First-principles data

Task: estimate the r²SCAN result for the (113) face of Nb3Mo2Ru (P4/mmm).
Answer: work function 3.83 eV

Task: estimate the r²SCAN result for HfTiRh2 (P4/mmm).
Answer: magnetic moment 0.00 μB/atom

Q: What does HSE give for weberite-type Na2MgCrF7?
A: The theoretical band gap is 5.93 eV.

Task: estimate the r²SCAN result for LaMnZn11 (C2/m).
Answer: mean Bader charge (La) 1.38 e, mean Bader charge (Mn) 0.31 e and mean Bader charge (Zn) -0.15 e

Task: estimate the r2SCAN+rVV10 result for Cs3InAs2 (Ibam).
Answer: density 4.66 g/cm³, energy above competing phases 3 meV/atom and cohesive energy 2.48 eV/atom

Task: estimate the r2SCAN+rVV10 result for ScNpBr6 (C2/m).
Answer: site moments (Np) 3.74 μB

Q: What does G0W0+BSE give for a freestanding sheet of AsSeCl (P2_1/m) (number of layers: 1)?
A: The binding energy of the lowest direct exciton is 0.753 eV and the energy of the lowest bright exciton is 1.990 eV.

Q: What does RPA+ on r2SCAN's orbitals give for B diffusing interstitially in garnet Y3Al5O12 (charge state +3) (remark: this method missed its lab check)?
A: The migration barrier (in all three dimensions) is 1.31 eV.

Task: estimate the r2SCAN+rVV10 with HSE06 band edges result for substitutional Sn on the Bi site (Sn_Bi) in BiIn3S4 (Cc) (in the growth limit that most favours this defect).
Answer: formation energy with Fermi level at valence band top (charge +3) -1.65 eV, formation energy with Fermi level at valence band top (charge +2) -1.00 eV, formation energy with Fermi level at valence band top (charge +1) -0.68 eV and formation energy with Fermi level at valence band top (charge -1) 1.43 eV

Task: estimate the r²SCAN result for SrIr2CuGa4 (R-3m).
Answer: elastic constant (C11) 192 GPa, elastic constant (C12) 99.6 GPa, elastic constant (C13) 42.6 GPa, elastic constant (C33) 106 GPa, elastic constant (C44) 33.5 GPa and elastic constant (C14) -27.4 GPa

Q: What does r²SCAN give for BeGeN2 (Pna21) (at 600 K)?
A: The median free path (heat carriers) is 82 nm, the median speed (heat carriers) is 4.8 km/s and the median lifetime (heat carriers) is 17 ps.

Task: estimate the r²SCAN result for MnPd9In2 (P4/mmm).
Answer: magnetic moment 0.00 μB/atom

Task: estimate the r²SCAN result for BiMg2O4 (Fd-3m).
Answer: mean phonon frequency 327 cm-1, Debye temperature of the mean phonon frequency 628 K, widest phonon gap 71 cm-1, zero point energy 60.9 meV/atom and isochoric specific heat at 298 K 0.434 J/(g K)

Q: What does r2SCAN+rVV10 with HSE06 band edges give for P on S's site in Cs2Ba3Cu2Sb2S10 (C2/m) (site 8j at 0.06 0.14 0.74)?
A: The emission width at 300 K (hole capture at charge -1) is 0.35 eV.

Q: What does r²SCAN give for Sc2InGe (P21/m)?
A: The absorption of a small sphere in water (400 to 700 nm) is 15 μm²/μm³ and the absorption of a small sphere in water (700 to 1350 nm) is 7.9 μm²/μm³.

Task: estimate the r²SCAN result for Sc5Co4Au (P4/mmm).
Answer: shear modulus 59.2 GPa, Young's modulus 149 GPa, Poisson ratio 0.26, density 6.69 g/cm³, hydrostatic bulk modulus 103 GPa and universal anisotropy index 0.01

Q: What does r²SCAN give for ordered Ga0.5Al0.5Te (P-6m2)?
A: The powder d is 28.4 pm/V, the largest d with pump and harmonic polarised alike is 41.2 pm/V and the Miller ratio is 0.091 pm/V.

Q: What does r²SCAN give for Ti3W4B8 (P42mc)?
A: The density is 10.79 g/cm³, the energy above competing phases is 20 meV/atom, the cohesive energy is 7.12 eV/atom and the states at Fermi level is 0.25 per eV per atom.

Task: estimate the HSE result for BaCN2 (R-3m).
Answer: electronic permittivity 3.01, refractive index 1.74, birefringence 0.388, reflectance below the gap 0.072 and electronic polarisability 7.85 Å³ per formula unit

Task: estimate the r²SCAN result for Sr4Pt3Cu (Pmm2).
Answer: colour CIELAB (L*) 71, colour CIELAB (a*) 0.00, colour CIELAB (b*) -2 and colour CIELAB (C*) 2

Task: estimate the r²SCAN result for ordered TiIn0.2Ga0.8 (P4/mmm).
Answer: states at the Fermi level per eV per atom of its element (Ti 3d) 1.04, states at the Fermi level per eV per atom of its element (In 5s) 0.014, states at the Fermi level per eV per atom of its element (In 5p) 0.18, states at the Fermi level per eV per atom of its element (Ga 4s) 0.019 and states at the Fermi level per eV per atom of its element (Ga 4p) 0.16

Q: What does r²SCAN give for BaGa2AlGe (Imm2)?
A: The formation energy is -0.42 eV/atom.

Q: What does r2SCAN+rVV10 give for bilayer LaAgP2Se6?
A: The normal stiffness is 43.3 GPa/nm, the shear stiffness is 19.2 GPa/nm and the gap between the layers' outermost nuclei is 3.101 Å.

Task: estimate the r²SCAN result for TaAl3 (I4/mmm).
Answer: nearest neighbours (Al–Al) 2.74 Å and nearest neighbours (Ta–Al) 2.74 Å

Task: estimate the HSE result for CaAl2(NH2)8 (Pc).
Answer: theoretical least direct gap 4.79 eV and theoretical band gap with spin-orbit coupling 4.79 eV

Q: What does PET-MAD-S 1.6 (machine-learned potential) give for YZrZnCd (I4/mmm)?
A: The formation energy is -0.23 eV/atom.

Q: What does r2SCAN with HSE06 band edges give for substitutional Li on the Ca site (Li_Ca) in CaCN2 (R-3m) (in the growth limit that most favours this defect) (remark: further charges may be stable)?
A: The formation energy with Fermi level at valence band top (charge 0) is 2.84 eV and the formation energy with Fermi level at valence band top (charge -1) is 3.79 eV.

Q: What does HSE give for TlAg2InO4 (P-3m1)?
A: The theoretical band gap is 0.84 eV.

Q: What does r²SCAN give for TaNbPd (I4mm)?
A: The permittivity at 633 nm (ε1) is -5.4 and the permittivity at 633 nm (ε2) is 29.

Q: What does rigid-ion Morse (force field) give for MgZnO2 (I41/amd) (-2.4% uniaxial strain along [001])?
A: The energy relative to the unstrained cell is 4.744 meV/atom and the uniaxial stress, positive in tension is -7.153 GPa.

Task: estimate the r2SCAN+U result for Ni3OF5 (Pmn2_1).
Answer: electron mass (along c) 24 m_e

Q: What does r2SCAN+rVV10 give for TmInSnBr6 (P312) (remark: 4f levels left out)?
A: The energy above hull is 38 meV/atom, the density is 4.56 g/cm³ and the formation energy with spin-orbit coupling is -1.345 eV/atom.